DFT results

| crystal | space group | method | remark | result |
|---|---|---|---|---|
| Pb₂CdO₂BrCl | Cm | r2SCAN+rVV10 | - | unit cell volume 310.0 Å³; number of atoms in the cell 14; volume per atom 22.14 Å³ |
| Zn6S3Se2Te | R3m | PET-OMat-S (machine-learned potential) | - | unit cell volume (hexagonal axes, Z = 3) 821.3 Å³; volume per atom 22.81 Å³ |
| MgThN2 | P3m1 | r2SCAN | - | unit cell volume (Z = 1) 65.00 Å³; volume per atom 16.25 Å³ |
| NaRbKAs | F-43m | WC | - | unit cell volume (16 atoms) 531.1 Å³ |
| IrNiSe4 | C2/m | r2SCAN+D3(BJ) | - | unit cell volume 227.8 Å³; number of formula units Z 2 |
| PdSnF₆ | R-3m | PBEsol | - | unit cell volume (hexagonal axes) 311.4 Å³; number of atoms in the cell 24; volume per atom 12.97 Å³ |
| Y₃Ag₂In₉ | Immm | r2SCAN | - | unit cell volume (Z = 2) 675.4 Å³ |
| BaAg2SnSe4 | I222 | PET-OMAD-S (machine-learned potential) | - | unit cell volume (Z = 2) 435.1 Å³ |
| Cu₃GaO₃ | R-3m | r2SCAN | - | unit cell volume (hexagonal axes) 1930 Å³; number of atoms in the cell 168 |
| TaRhCu | Imm2 | r2SCAN | - | unit cell volume 86.04 Å³; number of formula units Z 2 |
| LuZr₃Al₈ | P3m1 | PBEsol | - | unit cell volume (Z = 1) 212.0 Å³ |
| KIn4 | I4/mmm | r2SCAN+SOC | - | unit cell volume (Z = 2) 298.9 Å³ |
| AuIF₆ | Fm-3m | PET-MAD-S 1.6 (machine-learned potential) | - | unit cell volume 680.5 Å³; number of formula units Z 4 |
| HgAuBi₂As₂ | Pm | PBEsol | - | unit cell volume 145.2 Å³; number of formula units Z 1 |
| TiMoS₄ | P-6m2 | GFN1-xTB (tight binding) | doubtful: it relaxed to a cell whose proportions differ from the given one's by over 8% | unit cell volume (Z = 1) 105.6 Å³ |
| Sr₃Au₃In₈ | Immm | r2SCAN | - | unit cell volume 734.2 Å³; number of atoms in the cell 28; volume per atom 26.22 Å³ |
| Cd₁₄TiSe₁₆ | P-42m | r2SCAN+rVV10 | - | unit cell volume 878.9 Å³; number of formula units Z 1; volume per atom 28.35 Å³ |
| Sc3CrHf3N8 | R-3m | MACE-MPA-0 (machine-learned potential) | - | unit cell volume (hexagonal axes) 527.2 Å³; number of atoms in the cell 45 |
| Sr₂Ca₂Pb₂P₂BiSb | Cm | r2SCAN+SOC | - | unit cell volume 652.2 Å³; number of atoms in the cell 20 |
| TbFeB₄ | Pbam | PBE | - | unit cell volume (24 atoms) 228.5 Å³; volume per atom 9.520 Å³ |
| Li₈Se₃S | Pm-3m | PBEsol | - | unit cell volume 202.7 Å³; number of formula units Z 1 |
| In₅BAs₄Sb₂ | P3m1 | HISS | - | unit cell volume (Z = 1) 331.8 Å³ |
| SbPoBr | P3m1 | r2SCAN+rVV10 | - | unit cell volume (Z = 1) 101.2 Å³ |
| Ruddlesden-Popper K₃Zn₂F₇ | - | optB88-vdW | - | unit cell volume 355.6 Å³; number of atoms in the cell 24; volume per atom 14.81 Å³ |